DFT results

r²SCAN gives Li8CeO6 [R-3] (at 300 K) a lattice thermal conductivity along the a axis within a single 100 nm grain of 2.5 W/m·K, a κ_L along b in a single 100 nm grain of 2.5 W/m·K and a grain-interior phonon thermal conductivity parallel to c at 100 nm grain size of 2.5 W/m·K.
r²SCAN predicts that Ba₃YRhO₆ [R3̄c] (calculated at 300 K) has a lattice thermal conductivity along the a axis within a single 100 nm grain of 3.0 W/m·K, a κ_L along b in a single 100 nm grain of 3.0 W/m·K and a grain-interior phonon thermal conductivity parallel to c at 100 nm grain size of 6.4 W/m·K.
r2SCAN+rVV10 gives PdSe₂O₅ [C2/c] (calculated at 300 K) a lattice thermal conductivity along the a axis within a single 100 nm grain of 1.9 W/m·K, a κ_L along b in a single 100 nm grain of 2.6 W/m·K and a grain-interior phonon thermal conductivity parallel to c at 100 nm grain size of 4.0 W/m·K.
r²SCAN gives RbLa₂NbO₆ [C2/m] (calculated at 300 K) a lattice thermal conductivity along the a axis within a single 100 nm grain of 2.4 W/m·K, a κ_L along b in a single 100 nm grain of 3.0 W/m·K and a grain-interior phonon thermal conductivity parallel to c at 100 nm grain size of 1.9 W/m·K.
r2SCAN+rVV10 gives CdIn₂Se₄ [P4̄2m] (calculated at 600 K) a lattice thermal conductivity along the a axis within a single 100 nm grain of 1.6 W/m·K, a κ_L along b in a single 100 nm grain of 1.6 W/m·K and a grain-interior phonon thermal conductivity parallel to c at 100 nm grain size of 1.0 W/m·K.
r²SCAN predicts that MgHfO₃ [R3c] (calculated at 600 K) has a lattice thermal conductivity along the a axis within a single 100 nm grain of 3.7 W/m·K, a κ_L along b in a single 100 nm grain of 3.7 W/m·K and a grain-interior phonon thermal conductivity parallel to c at 100 nm grain size of 4.2 W/m·K.
r2SCAN+rVV10 gives BaSrMgSe₃ [Pnma] (calculated at 600 K) a lattice thermal conductivity along the a axis within a single 100 nm grain of 0.77 W/m·K, a κ_L along b in a single 100 nm grain of 1.0 W/m·K and a grain-interior phonon thermal conductivity parallel to c at 100 nm grain size of 0.63 W/m·K.
r2SCAN+U predicts that Ni6O7 [P-1] (at 300 K) has a lattice thermal conductivity along the a axis within a single 100 nm grain of 6.7 W/m·K, a κ_L along b in a single 100 nm grain of 6.4 W/m·K and a grain-interior phonon thermal conductivity parallel to c at 100 nm grain size of 5.5 W/m·K.
r²SCAN gives YTiSbO₆ [P312] (calculated at 300 K) a lattice thermal conductivity along the a axis within a single 100 nm grain of 5.8 W/m·K, a κ_L along b in a single 100 nm grain of 5.8 W/m·K and a grain-interior phonon thermal conductivity parallel to c at 100 nm grain size of 4.9 W/m·K.
r2SCAN+rVV10 predicts that ordered SrTe₀.₈Se₀.₂ [I4/mmm] (calculated at 300 K) has a lattice thermal conductivity along the a axis within a single 100 nm grain of 5.0 W/m·K, a κ_L along b in a single 100 nm grain of 5.0 W/m·K and a grain-interior phonon thermal conductivity parallel to c at 100 nm grain size of 2.9 W/m·K.
r²SCAN predicts that Hg2ZnS3 [Cmc21] (at 300 K) has a lattice thermal conductivity along the a axis within a single 100 nm grain of 0.43 W/m·K, a κ_L along b in a single 100 nm grain of 0.49 W/m·K and a grain-interior phonon thermal conductivity parallel to c at 100 nm grain size of 0.74 W/m·K.
r²SCAN gives BaPt(PO₄)₂ [C2/m] (calculated at 300 K) a lattice thermal conductivity along the a axis within a single 100 nm grain of 1.8 W/m·K.